Simulation summary

C₈H₁₂Br₂N₅ORe (P1̄)
functional: r2SCAN+rVV10
absolute value of the nuclear quadrupole coupling constant of oxygen: 8.34 MHz
highest nuclear quadrupole resonance frequency of oxygen: 2.50 MHz

SrNb2O3(PO4)2 (R-3m)
functional: DFT (r2SCAN)
absolute value of the nuclear quadrupole coupling constant of niobium: 28.1 MHz
highest nuclear quadrupole resonance frequency of niobium: 4.69 MHz
EFG Vzz (P): -4.05 ×10²¹ V/m²
EFG asymmetry parameter η at the P site: 0.00

La₂Zn (I4/mmm)
functional: DFT (r2SCAN)
absolute value of the nuclear quadrupole coupling constant of zinc: 3.79 MHz
highest nuclear quadrupole resonance frequency of zinc: 1.14 MHz

CuMoTeO₆ (P4̄2₁m)
functional: r2SCAN+U+rVV10
absolute value of the nuclear quadrupole coupling constant of molybdenum: 4.10 MHz
highest nuclear quadrupole resonance frequency of molybdenum: 1.09 MHz
EFG Vzz (Te): -47.6 ×10²¹ V/m²
EFG asymmetry parameter η at the Te site: 0.50

CaNi₂GeP (I4mm)
functional: DFT (r2SCAN)
absolute value of the nuclear quadrupole coupling constant of nickel: 4.32 MHz
highest nuclear quadrupole resonance frequency of nickel: 2.49 MHz
EFG Vzz (Ge): 8.53 ×10²¹ V/m²
EFG asymmetry parameter η at the Ge site: 0.00
absolute value of the nuclear quadrupole coupling constant of germanium: 40.4 MHz
highest nuclear quadrupole resonance frequency of germanium: 6.74 MHz

Ta₂Mn₃Al (P6₃/mmc)
functional: DFT (r2SCAN)
absolute value of the nuclear quadrupole coupling constant of manganese: 23.2 MHz
highest nuclear quadrupole resonance frequency of manganese: 6.96 MHz
EFG Vzz (Al): -1.41 ×10²¹ V/m²
EFG asymmetry parameter η at the Al site: 0.10
absolute value of the nuclear quadrupole coupling constant of aluminum: 5.00 MHz
highest nuclear quadrupole resonance frequency of aluminum: 1.50 MHz

MnTiTe₃ (R3̄)
functional: r2SCAN+rVV10
absolute value of the nuclear quadrupole coupling constant of titanium: 4.30 MHz
highest nuclear quadrupole resonance frequency of titanium: 0.922 MHz
EFG Vzz (Te): -7.88 ×10²¹ V/m²
EFG asymmetry parameter η at the Te site: 0.33

Ta₄Nb₄Tc (I4/mmm)
functional: DFT (r2SCAN)
absolute value of the nuclear quadrupole coupling constant of niobium: 2.06 MHz
highest nuclear quadrupole resonance frequency of niobium: 0.342 MHz
EFG Vzz (Tc): 3.12 ×10²¹ V/m²
EFG asymmetry parameter η at the Tc site: 0.00
absolute value of the nuclear quadrupole coupling constant of technetium: 9.73 MHz
highest nuclear quadrupole resonance frequency of technetium: 1.62 MHz